| Crystal | Symmetry | Method | Reflectivity (450 nm) [%] | Reflectivity (550 nm) [%] | Reflectivity (633 nm) [%] | Reflectivity (650 nm) [%] |
|---|---|---|---|---|---|---|
| AgCoLa<sub>3</sub> | C2/m | r2SCAN | 57 | 58 | 60 | 61 |
| B<sub>2</sub>Fe<sub>4</sub>MnP | I4/mcm | r2SCAN | 47 | 52 | 54 | 55 |
| Co<sub>2</sub>PdPt | Cmmm | r2SCAN | 63 | 66 | 66 | 66 |
| La<sub>5</sub>Se<sub>4</sub>Zn | I4/m | r2SCAN+rVV10 | 17 | 32 | 43 | 45 |
| InIr<sub>4</sub>Se<sub>8</sub> | F-43m | r2SCAN | 37 | 37 | 38 | 39 |
| Pd6Zn2B | Fm-3m | r2SCAN | 59 | 68 | 69 | 68 |
| AlC<sub>2</sub>Nb<sub>4</sub>S | P-6m2 | r2SCAN | 51 | 44 | 54 | 56 |
| Ga<sub>2</sub>MoNi<sub>9</sub> | P4/mmm | r2SCAN | 63 | 65 | 66 | 67 |
| GeSc<sub>4</sub>Te<sub>3</sub> | I4/mmm | r2SCAN | 36 | 35 | 35 | 35 |
| La3CoZn | C2/m | r2SCAN | 59 | 61 | 58 | 58 |
| GePd<sub>2</sub>SiSr | P4/nmm | r2SCAN | 53 | 68 | 72 | 73 |
| LaPtRhY | Amm2 | r2SCAN | 51 | 51 | 54 | 54 |
| B<sub>4</sub>NiZr | Cmmm | r2SCAN | 40 | 47 | 47 | 48 |
| HfSb<sub>5</sub>Y<sub>3</sub> | P6<sub>3</sub>/mcm | r2SCAN+rVV10 | 50 | 54 | 54 | 54 |
| Cu<sub>2</sub>IrZr<sub>3</sub> | Cmmm | r2SCAN | 39 | 55 | 61 | 63 |
| AlCu<sub>5</sub>Si<sub>2</sub> | Pbam | r2SCAN | 52 | 67 | 74 | 75 |
| AuRhZn<sub>2</sub> | P4/mmm | r2SCAN | 49 | 62 | 66 | 67 |
| Pd2CuIn | I4/mmm | r2SCAN | 53 | 57 | 59 | 60 |
| AsMnTi | P-62m | r2SCAN | 47 | 50 | 53 | 53 |
| ZrOs | Pm-3m | r2SCAN | 56 | 56 | 52 | 51 |
| Eu<sub>2</sub>Pt<sub>3</sub>Si<sub>5</sub> | Ibam | r2SCAN | 43 | 43 | 47 | 49 |
| In<sub>2</sub>Pt<sub>3</sub>ZnZr<sub>3</sub> | Amm2 | r2SCAN | 51 | 55 | 56 | 56 |
| Hf<sub>3</sub>SnZr<sub>2</sub> | Cmmm | r2SCAN | 53 | 49 | 52 | 54 |
| Sc<sub>2</sub>Se<sub>3</sub>Y | Immm | r2SCAN | 11 | 43 | 60 | 63 |
| Mg<sub>5</sub>MoRh<sub>6</sub> | Immm | r2SCAN | 62 | 60 | 58 | 58 |
| AgAs<sub>4</sub>Pt<sub>3</sub>Sr<sub>2</sub> | P-4m2 | r2SCAN | 32 | 41 | 57 | 59 |
| AgAlMgPd | F-43m | r2SCAN | 40 | 46 | 86 | 89 |
| Ga<sub>2</sub>InSr<sub>2</sub> | C2/m | r2SCAN | 57 | 55 | 54 | 54 |
| Cd<sub>3</sub>Sn<sub>3</sub>Th<sub>2</sub> | Pmmm | r2SCAN | 57 | 63 | 65 | 65 |